First-principles data

crystal & symmetry & theory & remark & total spin moment per formula unit [μB] \\
\hline
rhombohedral Y$_4$ON$_3$ & R$\bar{3}$m & r²SCAN+rVV10 & - & 0.00 \\
monoclinic Rb$_3$TlPu$_2$Se$_6$ & C2/m & r²SCAN+rVV10 & - & 8.00 \\
rhombohedral Mg$_2$Fe$_3$Ge & R$\bar{3}$m & DFT-PBE & - & 0.00 \\
monoclinic Hf$_4$TiC$_4$N & C2/m & DFT-r2SCAN & - & 0.00 \\
hexagonal LuBiCl$_6$ & P$\bar{6}$ & r²SCAN+rVV10 & - & 0.00 \\
triclinic Li$_2$V$_7$O$_9$ & P$\bar{1}$ & DFT-r2SCAN & the magnetic order is undecided & 2.61 \\
orthorhombic NaNiSnO$_4$ & Pmc2$_1$ & PBE+U & another spin order may be lower & 1.00 \\
cubic Ba$_2$PaMoO$_6$ & Fm$\bar{3}$m & r²SCAN+U & - & 0.00 \\
hexagonal K$_3$Mo$_2$Cl$_9$ (potassium nonachlorodimolybdate(III)) & P6$_3$/m & r²SCAN+U+rVV10 & - & 0.00 \\
tetragonal TbAl$_2$ (terbium dialuminide) & I4$_1$/amd & DFT-PBEsol & another spin order may be lower & 6.17 \\
monoclinic C$_{26}$H$_{12}$Br$_4$FeO$_2$S$_{12}$ & C2/c & DFT-r2SCAN & another spin order may be lower & 4.98 \\
orthorhombic TaGe$_2$ (tantalum digermanide) & Pnma & DFT-r2SCAN & - & 0.00 \\
rhombohedral LaNd$_2$O$_4$ & R$\bar{3}$m & DFT-r2SCAN & 4f moments left out; the magnetic order is undecided & 0.43 \\
cubic KCrCl$_3$ & Pm$\bar{3}$m & DFT-r2SCAN & another spin order may be lower & 4.0 \\
monoclinic Fe$_2$TiO$_5$ (iron(III) titanate) & C2/c & r²SCAN+U & - & 0.00 \\
monoclinic Co$_3$Au$_3$Sn$_2$ & Pm & DFT-HSE06 & - & 0.00 \\
CsRhGeSe2S2 & R3 & DFT-r2SCAN & - & 0.00 \\
Ba2In2Se5 & Pna21 & r²SCAN+rVV10 & - & 0.00 \\
trigonal ScInTe$_2$ & P$\bar{3}$m1 & r²SCAN+rVV10 & - & 0.00 \\
TmCd & Pm-3m & DFT-PBE & other calculations of this phase find no net moment & 1.30 \\
orthorhombic MnFe$_2$Ni$_9$ & Cmmm & DFT-PBEsol & another spin order may be lower & 14.43 \\
rhombohedral AgFe$_2$IO$_6$ & R3 & vdW-DF2 & - & 0.00 \\
Mo4ReS9Te & Cm & rVV10 & - & 0.38 \\
monoclinic CaZnWO$_5$ & P2$_1$/c & DFT-r2SCAN & - & 0.00 \\